BaAlGeF (P4/nmm) | r2SCAN | ΔH_f: -1.90 eV/atom
CdSn2As2 (P4/mmm) | r2SCAN+rVV10 | ΔH_f: 0.14 eV/atom
Ca3RuO6 (P21/c) | r2SCAN | ΔH_f: -2.41 eV/atom
CsAs2S3 (Imm2) | r2SCAN+rVV10 | ΔH_f: -0.58 eV/atom
Hf2Ir2Co2SnAl (P-4m2) | SCAN (remark: doubtful: it includes the strain energy of another functional's geometry) | ΔH_f: -0.87 eV/atom
K3La3CeSe8 (R-3m) | r2SCAN+rVV10 | ΔH_f: -2.02 eV/atom
ZrNb2As (Cmcm) | r2SCAN | ΔH_f: -0.66 eV/atom
Al3P2As (P3m1) | PET-OMat-S (machine-learned potential) | ΔH_f: -0.57 eV/atom
LaRuGe3 (I4mm) | r2SCAN | ΔH_f: -0.66 eV/atom
Ti2NbBi (P42/mmc) | r2SCAN | ΔH_f: -0.11 eV/atom
SnWO4 (Pnma) | r2SCAN | ΔH_f: -1.96 eV/atom; vs expt.: SnWO4 (phase not stated): formation enthalpy = -1163 kJ/mol (298 K)
V3GaN (Cmcm) | r2SCAN | ΔH_f: -0.77 eV/atom
AuAgSn (Imm2) | LDA | ΔH_f: -0.07 eV/atom
Sr3W2O9 (R-3c) | r2SCAN | ΔH_f: -2.87 eV/atom
Ba5RhBr5 (C2/m) | r2SCAN+rVV10 | ΔH_f: -1.77 eV/atom
ZrPdAuTl (F-43m) | r2SCAN | ΔH_f: -0.41 eV/atom